Calculated properties

CrRhIr2 in Ama2 | DFT (r2SCAN) | states at the Fermi level per eV per atom of its element (Cr 3d): 1.02 | states at the Fermi level per eV per atom of its element (Rh 4d): 0.81 | states at the Fermi level per eV per atom of its element (Ir 5d): 0.68